First-principles data

formula & symmetry & theory & remark & result \\
\hline
Zr4CoC2 & #63 & r²SCAN & - & unit cell volume (Z = 4) 440.2 Å³; volume per atom 15.72 Å³ \\
AlIn3PAs3 & #8 & HSE06 & - & unit cell volume 337.7 Å³; number of formula units Z 2 \\
LiNiC2O6 & #148 & r²SCAN & - & cell volume (hexagonal axes) 265.4 Å³; number of formula units Z 3 \\
CaLaCoGa & #216 & HSE06 & not the ground state & cell volume V (Z = 4) 405.1 Å³ \\
La2Ru2I & #194 & PET-OMat-S (machine-learned potential) & - & conventional cell volume 291.3 Å³; number of formula units Z 2 \\
Hg2OsF8 & #2 & r²SCAN & - & volume of the conventional unit cell (Z = 1) 161.5 Å³ \\
LaIrSiP & P4/nmm & MACE-MPA-0 (machine-learned potential) & - & unit cell volume 159.9 Å³; number of formula units Z 2 \\
Sr3GaO & #221 & PBEsol & - & volume of the unit cell (5 atoms) 130.3 Å³ \\